{"compound": "rhombohedral Y3Pd2", "space_group": "R-3, #148", "method": "PBEsol with the coupling to phonons", "electronic heat capacity coefficient γ_el [mJ/(mol K²)]": 20.33}
{"compound": "β-SrSi2", "space_group": "I41/amd", "method": "PBEsol with the coupling to phonons", "electronic heat capacity coefficient γ_el [mJ/(mol K²)]": 2.74}